Calculated properties

tetragonal Ti2V2Ir (space group I4/mmm)
functional: DFT (r2SCAN)
interband ε2 (3 eV): 19
interband ε2 (5 eV): 11

tetragonal Ca5Mg3 (space group P4/mmm)
functional: DFT (r2SCAN)
interband ε2 (3 eV): 5.0
interband ε2 (5 eV): 2.3

SrAgAu (space group P-6m2)
functional: DFT (r2SCAN)
interband ε2 (3 eV): 3.1
interband ε2 (5 eV): 4.0

Hf3TaN (space group Pmn21)
functional: DFT (r2SCAN)
interband ε2 (0.5 eV): 50
interband ε2 (0.75 eV): 33
interband ε2 (1 eV): 26
interband ε2 (1.25 eV): 27
interband ε2 (1.5 eV): 25
interband ε2 (2 eV): 20